1. CrRu<sub>3</sub> in Pm-3m: MACE-MPA-0 (machine-learned potential) formation energy 0.10 eV per atom
2. YBiIn<sub>2</sub>O<sub>6</sub> in I4/mmm: r2SCAN+rVV10 formation energy -2.00 eV per atom
3. Fe<sub>3</sub>Pt in Immm: revTPSS formation energy -0.08 eV per atom
4. Zr5CuIn4 in P4/mmm: r2SCAN formation energy -0.37 eV per atom
5. KAs4O6(N3) in P6/mmm: r2SCAN formation energy -0.98 eV per atom
6. strontium gallate in P2<sub>1</sub>/m: SevenNet-0 (machine-learned potential) formation energy -2.19 eV per atom
7. CaNi<sub>2</sub>O<sub>3</sub>(O<sub>2</sub>) in Pmmn: HSE06 formation energy -1.34 eV per atom
8. Ni<sub>6</sub>SiO<sub>8</sub> in Fm-3m: HSE06 formation energy -1.77 eV per atom
9. Sr<sub>2</sub>Cu<sub>3</sub>Zn<sub>2</sub> in C2/m: r2SCAN formation energy -0.10 eV per atom
10. Fe<sub>3</sub>Ni<sub>4</sub>Rh in Pmma: r2SCAN formation energy -0.10 eV per atom
11. huntite-type neodymium aluminum borate: r2SCAN formation energy -3.07 eV per atom
12. Ag<sub>8</sub>ZnAl<sub>4</sub> in C2/m: r2SCAN formation energy -0.03 eV per atom
13. rubidium tantalate in R3m: r2SCAN formation energy -2.84 eV per atom
14. Ta<sub>2</sub>Nb<sub>2</sub>InC<sub>2</sub> in P-3m1, treated as non-magnetic: r2SCAN formation energy -0.60 eV per atom
15. Pd<sub>7</sub>Zn in Fm-3m: r2SCAN formation energy -0.18 eV per atom
16. beta-NbPt<sub>3</sub>: r2SCAN formation energy -0.73 eV per atom